DFT results

formula  symmetry  theory  result
BrCl₂OTa  C2/m  r2SCAN+rVV10  energy above hull 0.0 meV/atom; cohesive energy 5.00 eV/atom; density 4.86 g/cm³; formation energy with spin-orbit coupling -1.936 eV/atom
Cs₆O₂Te  P31m  r2SCAN+rVV10  energy above hull 53 meV/atom; cohesive energy 2.63 eV/atom; density 4.30 g/cm³; formation energy with spin-orbit coupling -1.196 eV/atom
Ba₅PbS₆  C2/m  r2SCAN+rVV10  energy above hull 8 meV/atom; cohesive energy 4.87 eV/atom; density 4.77 g/cm³; formation energy with spin-orbit coupling -2.124 eV/atom
Cl₆FFeNa₄  F4̄3m  r2SCAN+U+rVV10  energy above hull 155 meV/atom; density 1.89 g/cm³